DFT results

Compound; Space group; Case; Functional; Computed bandgap [eV]
rhombohedral SiAsH; R3m; constrained to the SiPH lattice; DFT (LDA); 1.18
cubic Rb2LiNiF6; Fm-3m; AFM stacking of FM (111) layers; DFT-r2SCAN; 0.00